Simulation summary

Sc$_{3}$AsS$_{2}$ in P$\bar{3}$m1 by GGA-PBEsol -> lowest optical phonon at the zone centre (negative if imaginary) 137.7 cm⁻¹, resistivity from phonons at 300 K (in the basal plane) 25.22 μΩ cm, resistivity from phonons at 300 K (along c) 29.08 μΩ cm, electron-phonon coupling constant λ 0.462, electrons' mean free path at 300 K 5.203 nm